First-principles data

Calculations on Mg_Ga in orthorhombic GaLaO3 with hybrid DFT (HSE06) yield a (+/−) level relative to the valence band maximum of 0.55 eV and a (+/−) level's depth below the conduction band minimum of 4.86 eV.
With hybrid DFT (HSE06), we obtain for vanadium incorporated on the Pd sublattice in Pd3P2S8 (P-3m1) a (+/0) level relative to the valence band maximum of 1.27 eV and a (+/0) level's depth below the conduction band minimum of 1.33 eV.
Calculations on As vacancy in Ga4SbAs3 (P-43m) with r2SCAN+rVV10 with HSE06 band edges yield a (+/−) level relative to the valence band maximum of 0.18 eV and a (+/−) level's depth below the conduction band minimum of 0.65 eV.
Calculations on V_S in Al4BaS7 (Pmn21) (2a site at (0, 0.86, 0.52)) with DD-RSH-CAM (remark: further charges may be stable) yield a (2+/0) level relative to the valence band maximum of 2.17 eV and a (2+/0) level's depth below the conduction band minimum of 2.75 eV.
With DD-RSH-CAM, we obtain for W on Ta's site in BiTa7O19 (P-6c2) (site 2c at 1/3 2/3 0) a (+/0) level relative to the valence band maximum of 3.59 eV, a (+/0) level's depth below the conduction band minimum of 1.65 eV, a (0/−) level relative to the valence band maximum of 4.02 eV, a (0/−) level's depth below the conduction band minimum of 1.22 eV, a (−/2−) level relative to the valence band maximum of 4.52 eV and a (−/2−) level's depth below the conduction band minimum of 0.72 eV.
With hybrid DFT (HSE06), we obtain for Ge_Ga in Ga3Ru (P42/mnm) (Wyckoff 8j, x = 0.35, y = 0.35, z = 0.27) (remark: further charges may be stable) a (+/0) level relative to the valence band maximum of 0.80 eV and a (+/0) level's depth below the conduction band minimum of 0.00 eV.
With hybrid DFT (HSE06), we obtain for Ni_Zn in BeZnSi2N4 (I-4) a (+/0) level relative to the valence band maximum of 1.06 eV, a (+/0) level's depth below the conduction band minimum of 3.72 eV, a (0/−) level relative to the valence band maximum of 3.59 eV and a (0/−) level's depth below the conduction band minimum of 1.20 eV.
Calculations on the V_O–Al_Mg center in MgO (Fm-3m) with PBE0 yield a (3+/2+) level relative to the valence band maximum of 2.63 eV and a (2+/+) level relative to the valence band maximum of 3.66 eV.
Calculations on V_Mg in ZnCd2MgSe4 (I-4) with hybrid DFT (HSE06) (remark: further charges may be stable) yield a (2+/0) level relative to the valence band maximum of 0.59 eV, a (2+/0) level's depth below the conduction band minimum of 1.63 eV, a (0/2−) level relative to the valence band maximum of 1.00 eV and a (0/2−) level's depth below the conduction band minimum of 1.23 eV.
Calculations on Si_B in calcite-type ScBO3 (R-3c) with r2SCAN with HSE06 band edges yield a (+/0) level relative to the valence band maximum of 4.83 eV, a (+/0) level's depth below the conduction band minimum of 1.46 eV, a (0/−) level relative to the valence band maximum of 4.89 eV and a (0/−) level's depth below the conduction band minimum of 1.41 eV.
With r2SCAN+rVV10 with HSE06 band edges, we obtain for H_i in AlAuTe2 (Ibam) a (+/0) level relative to the valence band maximum of 1.01 eV and a (+/0) level's depth below the conduction band minimum of 0.39 eV.
Calculations on the Si_Al–Mg_Al center in θ-Al2O3 (C2/m) with hybrid DFT (HSE06) yield a (+/0) level relative to the valence band maximum of 0.16 eV, a (+/0) level's depth below the conduction band minimum of 6.41 eV, a (0/2−) level relative to the valence band maximum of 6.52 eV and a (0/2−) level's depth below the conduction band minimum of 0.05 eV.